Calculated properties

## hexagonal Cu1 Ga1 Mg1 [P-62m, No. 189]
r2SCAN results
plasma frequency: 5.76 eV
rms Fermi velocity: 8.43 ×10⁵ m/s
resistivity times mean free path: 13.9 ×10⁻¹⁶ Ω m²
lowest plasma frequency: 5.50 eV
highest plasma frequency: 6.26 eV
resistivity times mean free path along best axis: 12.7 ×10⁻¹⁶ Ω m²